{"formula": "VMnP", "sg": "P6̄2m", "xc": "DFT-r2SCAN", "magnetisation [T]": 0.24, "spin polarisation at Fermi level [%]": 9}
{"formula": "GdCoGa2", "sg": "Cmmm", "xc": "DFT-r2SCAN", "magnetisation [T]": 0.00, "size of the spin polarisation at Fermi level [%]": 0.00}
{"formula": "Ba8In3Ga2", "sg": "Cmmm", "xc": "DFT-r2SCAN", "magnetisation [T]": 0.045, "spin polarisation at Fermi level [%]": -20}
{"formula": "TaCo₉Al₂", "sg": "P4/mmm", "xc": "DFT-r2SCAN", "magnetisation [T]": 1.13, "spin polarisation at Fermi level [%]": -22}
{"formula": "Fr₃TiF₆", "sg": "Immm", "xc": "r2SCAN+U", "magnetisation [T]": 0.051}
{"formula": "CaFe₃Ti₄O₁₂", "sg": "Im3̄", "xc": "r2SCAN+U", "magnetisation [T]": 0.67}
{"formula": "CoRhIr", "sg": "Imm2", "xc": "DFT-r2SCAN", "magnetisation [T]": 0.60, "spin polarisation at Fermi level [%]": -7}
{"formula": "angelellite (Fe₄O₃(AsO₄)₂)", "xc": "r2SCAN+U", "magnetisation [T]": 0.00, "lead of parallel spins over the best other order [meV per magnetic atom]": -143}
{"formula": "Ce₂Ir₃Be", "sg": "R3̄m", "xc": "DFT-r2SCAN", "magnetisation [T]": 0.093, "spin polarisation at Fermi level [%]": 57}
{"formula": "La₇MnBr₁₂", "sg": "P1̄", "xc": "r2SCAN+rVV10", "magnetisation [T]": 0.012, "spin polarisation at Fermi level [%]": -7}
{"formula": "LaNi4Au", "sg": "P-6m2", "xc": "DFT-r2SCAN", "magnetisation [T]": 0.16, "spin polarisation at Fermi level [%]": -53}
{"formula": "Ce₃Al₂I₂", "sg": "C2/m", "xc": "r2SCAN+rVV10", "magnetisation [T]": 0.24, "spin polarisation at Fermi level [%]": 8}